DFT results

Within v2-sregTM, neutral C at an interstitial site (C(i)) in AgCsCl3 in I4/mmm, No. 139 (supercell of 40 atoms) is found to have a D(E) averaged from about 0.4 eV below to about 0.4 eV above EF of 0.253 states/eV per atom. Sc2Zn2O5 in R3m, No. 160 was studied in r2SCAN, where its per-axis rms displacement of Zn atoms from equilibrium at 298 K equals 0.084 Å, its per-axis rms displacement of Sc atoms from equilibrium at 298 K equals 0.077 Å and its per-axis rms displacement of O atoms from equilibrium at 298 K equals 0.081 Å.